At the r²SCAN level, Mn4VTa [F-43m] shows a mean spins with what they induce (V) of 1.98 μB and a mean spins with what they induce (Mn) of 2.26 μB.

At the r2SCAN+U level, RuCoAsO6 [P-31c] shows a mean spins with what they induce (Co) of 3 μB and a mean spins with what they induce (Ru) of 3 μB.

According to r²SCAN, TiTaZn4 [F-43m] (remark: With all its spins parallel, the crystal lies 23 meV per spin above this order in r2SCAN, which is far more than in the model. So its spins don't follow the model, and none of these values can be relied on) has a mean spins with what they induce (Ti) of 0.99 μB and a mean spins with what they induce (Ta) of 0.74 μB.

At the r²SCAN level, IrRh2O6 [P4_2/mnm] shows a mean spins with what they induce (Ir) of 0.40 μB.

According to r²SCAN, tungsten dioxide (WO2) [P4_2/mnm] has a mean spins with what they induce (W) of 1.99 μB.

At the r²SCAN level, Sr6IrC2N7 [P2_12_12] shows a mean spins with what they induce (Ir) of 1.88 μB.

At the r²SCAN level, TiNi3S4 [P-43m] (remark: With all its spins parallel, the crystal lies 19 meV per spin above this order in r2SCAN, which is far more than in the model. So its spins don't follow the model, and none of these values can be relied on) shows a mean spins with what they induce (Ni) of 1.07 μB.

At the r2SCAN+U level, NiSb2F8 [C2/c] shows a mean spins with what they induce (Ni) of 2 μB.